Simulation summary

MgFe2O(AsO4)2 [Pnma] / r2SCAN+U / compression modulus 68 GPa
Pt5PdS12 [C2/m], +0.8% uniaxial strain along [100] / vdW-DF-C09 / theoretical minimum direct band gap 0.716 eV
K2Li2CuPdS4 [Cm] / BEEF-vdW (remark: doubtful: it includes the strain energy of another functional's geometry) / ΔH_f -0.87 eV per atom
NaAlTi3O8 [Cm] / r2SCAN meta-GGA / hull distance 3 meV per atom / cohesion energy 6.37 eV per atom / theoretical density 3.82 g/cm³
La4O4Se2S [Amm2] / r2SCAN meta-GGA / mean Bader atomic volume of lanthanum 19.8 Å³ / mean Bader atomic volume of oxygen 14.4 Å³ / mean Bader atomic volume of selenium 30.8 Å³ / mean Bader atomic volume of sulfur 29.6 Å³
Ba3SrSb2O9 [P-1] / r2SCAN meta-GGA / mean Bader atomic volume of barium 24.8 Å³ / mean Bader atomic volume of strontium 15.4 Å³ / mean Bader atomic volume of antimony 9.1 Å³ / mean Bader atomic volume of oxygen 15.3 Å³
MoSeS [P-3m1], (0001) surface plane, outermost layer Se, subsurface Mo, from the bulk band edges / r2SCAN+rVV10 / VBM depth below vacuum 4.84 eV
Ba5Sn2As6 [Pbam] / r2SCAN+rVV10 / conduction-band density-of-states effective mass 0.19 mₑ / effective conduction band density of states (300 K) 2.1e+18 cm^-3 / ΔE to next CB 0.25 eV / hole effective mass 0.57 mₑ / density-of-states mass m_d* for holes 1.6 mₑ / effective density of states in the valence band at room temperature 5.3e+19 cm^-3
IrSi3As2 [P1] / r2SCAN meta-GGA / largest thickness-shear coupling k² 0.1 % / maximum effective transverse piezoelectric coefficient e_31,f 0.17 C/m² / maximum harvesting FOM (e_31,f)²/(ε_0ε_r) 0.17 GPa
half-Heusler ScPdSb [F-43m], (100) surface plane, outermost layer ScSb, subsurface Pd, from the bulk band edges / HSE06 hybrid DFT / E_vac − E_CBM 3.28 eV
Y5Sc3Se8 [R-3m] / r2SCAN meta-GGA / reflectance (λ = 450 nm) 13 % / reflectance (λ = 550 nm) 50 % / reflectance (λ = 633 nm) 71 % / reflectance (λ = 650 nm) 73 %
Hf2Rh3In2 [R3m] / r2SCAN meta-GGA / compression modulus 160 GPa
CsKPbO3 [C2/c] / r2SCAN meta-GGA / electron band mass 0.55 mₑ
Li3Ce2NpS6 [C2/m] / r2SCAN meta-GGA / abs(m_spin) on Ce (SOC) 0.99 μ_B / abs(m_spin) on Np (SOC) 3.45 μ_B
Li6ZnF8 [Fm-3m] / r2SCAN meta-GGA / conduction-band density-of-states effective mass 0.73 mₑ / effective conduction band density of states (300 K) 1.6e+19 cm^-3 / ΔE to next CB 3.21 eV / hole effective mass 5.3 mₑ / density-of-states mass m_d* for holes 18 mₑ / effective density of states in the valence band at room temperature 1.9e+21 cm^-3
GeBr2F10 [P21/c] / r2SCAN+rVV10 / energy separation ΔE to the next valence band 0.00 eV
Ag3SnTe3 [R-3], (01-12) surface plane / r2SCAN meta-GGA / surface energy σ 0.27 J/m2
CaZn3O4 [Cm] / r2SCAN meta-GGA / max. polar LO freq. 591 1/cm
Ni2In-type BaF2 / HSE06 hybrid DFT / theoretical energy band gap 8.00 eV; vs experiment: BaF2 (Fm-3m): band gap = 10.5 eV
Pb3Sn2BeTe6 [C2/m] / r2SCAN meta-GGA / ΔH_f -0.28 eV per atom
TlUH2Br8 [P-1] / r2SCAN+rVV10 / hull distance 10 meV per atom / cohesion energy 3.03 eV per atom / theoretical density 4.65 g/cm³ / heat of formation with spin-orbit effects included -0.952 eV per atom
CdZn2S3 [Cc] / r2SCAN meta-GGA / maximum phonon frequency 337 1/cm / highest Γ-point LO phonon wavenumber 337 1/cm / centroid of the phonon DOS 199 1/cm / Debye temperature θ_D from the average phonon frequency 382 K / max. phononic bandgap width 58 1/cm / zero-point energy 37.1 meV per atom
Au5Zn2In [Cmmm] / r2SCAN meta-GGA / CIE 1976 lightness 89 / a* value 0.00 / CIE b* 4 / C* value in CIELAB color space 4
vacancy-ordered double perovskite Rb2TiBr6, (111) surface plane, outermost layer RbBr3, subsurface Ti / r2SCAN+rVV10 / surface energy σ 0.16 J/m2